Q: What does r²SCAN give for LaTa7O19 in P-6c2 (at 300 K)?
A: The κ-weighted median phonon group velocity for transport along the most conductive direction is 2.9 km s⁻¹.

Task: estimate the r²SCAN+rVV10 result for MgPSe2S in C2/m (at 300 K).
Answer: κ-weighted median phonon group velocity for transport along the most conductive direction 2.6 km s⁻¹ and median phonon lifetime (heat-carrying modes, κ_max direction) 19 ps

Q: What does r²SCAN+rVV10 give for Ba2Sr2BiSbO in I4mm (at 300 K)?
A: The median speed of the phonons responsible for heat conduction along the hardest heat-flow direction is 1.5 km s⁻¹ and the κ-weighted median phonon lifetime for transport along the least conductive direction is 23 ps.

Task: estimate the r²SCAN+rVV10 result for Al3AsSe3 in Cm (at 300 K).
Answer: median speed of the phonons responsible for heat conduction along the hardest heat-flow direction 1.6 km s⁻¹ and κ-weighted median phonon lifetime for transport along the least conductive direction 40 ps

Task: estimate the r²SCAN result for β-barium metaphosphate (at 300 K).
Answer: median speed of the phonons responsible for heat conduction along the hardest heat-flow direction 1.8 km s⁻¹ and κ-weighted median phonon lifetime for transport along the least conductive direction 4.3 ps

Q: What does r²SCAN+U give for cobalt metaphosphate in C2/c (at 600 K)?
A: The median speed of the phonons responsible for heat conduction along the hardest heat-flow direction is 2.0 km s⁻¹ and the κ-weighted median phonon lifetime for transport along the least conductive direction is 3.5 ps.

Task: estimate the r²SCAN+rVV10 result for YBiSe3 in R3m (at 600 K).
Answer: κ-weighted median phonon group velocity for transport along the most conductive direction 1.3 km s⁻¹ and median phonon lifetime (heat-carrying modes, κ_max direction) 7.7 ps

Task: estimate the r²SCAN result for kosnarite (potassium zirconium phosphate) (at 300 K).
Answer: v_median of heat-carrying phonons 2.4 km s⁻¹

Task: estimate the r²SCAN+rVV10 result for WTeSe in P-6m2 (at 600 K).
Answer: κ-weighted median phonon group velocity for transport along the most conductive direction 1.9 km s⁻¹ and median phonon lifetime (heat-carrying modes, κ_max direction) 20 ps

Q: What does r²SCAN+rVV10 give for α-vanadium pentoxide (at 300 K)?
A: The median speed of the phonons responsible for heat conduction along the hardest heat-flow direction is 2.0 km s⁻¹ and the κ-weighted median phonon lifetime for transport along the least conductive direction is 3.4 ps.

Task: estimate the r²SCAN result for MnHC2O3 in P21/c (at 300 K).
Answer: v_median of heat-carrying phonons 2.7 km s⁻¹

Task: estimate the r²SCAN+rVV10 result for In3PS3 in Pmn21 (at 300 K).
Answer: κ-weighted median phonon group velocity for transport along the most conductive direction 1.5 km s⁻¹ and median phonon lifetime (heat-carrying modes, κ_max direction) 16 ps